First-principles data

B3LYP gives SrGa2O4 (P2_1/c, monoclinic) (remark: of the electrons alone, at long wavelengths) a refractive index (RI) of 1.74 and a n_max − n_min of 0.0410.
DFT-r2SCAN predicts that X2-Y2SiO5 (remark: of the electrons alone, at long wavelengths) has a refractive index (RI) of 1.82 and a n_max − n_min of 0.0274. Experimentally, it has a refractive index of 1.8 (monoclinic C, single crystal).